[r²SCAN] TiCrCuSe4 (Imma): average Bader charge of Cu = 0.49 e, average Bader charge of Cr = 1.26 e, average Bader charge of Ti = 1.73 e, average Bader charge of Se = -0.87 e
[r²SCAN] Fe6CoPt (R-3m): average Bader charge of Fe = 0.26 e, average Bader charge of Co = -0.25 e, average Bader charge of Pt = -1.29 e
[r²SCAN+rVV10] MoNbSe4 (P-6m2): average Bader charge of Nb = 1.50 e, average Bader charge of Mo = 1.09 e, average Bader charge of Se = -0.65 e
[r²SCAN] SrCa2MoN4 (Pbca): average Bader charge of Sr = 1.52 e, average Bader charge of Ca = 1.49 e, average Bader charge of Mo = 2.05 e, average Bader charge of N = -1.64 e